r2SCAN+rVV10 gives silver(I) tellurite in #12 a mh* (⊥ bc plane) of 1.0 mₑ, an effective hole mass parallel to b of 3.7 mₑ and a hole effective mass along [001] of 11 mₑ.

r2SCAN+rVV10 predicts that monoclinic GaTe in C2/m (at 600 K) has an upper cut-off frequency enclosing 50% of the integrated spectral thermal conductivity κ(ω) of 33 cm-1 and an upper cut-off frequency enclosing 90% of the integrated spectral thermal conductivity κ(ω) of 74 cm-1.

r2SCAN+rVV10 gives TlAgZrTe3 in #11 a magnitude of e²qQ/h at the Zr site of 17.0 MHz and a highest Zr NQR frequency of 5.07 MHz.

DFT-HSE06 predicts that O-site C in AlGeO3 in #162 has a (4+/2+) transition level above the valence band of 0.22 eV, a (4+/2+) transition level below the conduction band of 4.81 eV, a (2+/1+) double donor level above the valence band of 1.46 eV, a (2+/1+) double donor level below the conduction band of 3.58 eV, a (1+/0) donor level above the valence band of 1.66 eV and a (1+/0) donor level below the conduction band of 3.37 eV.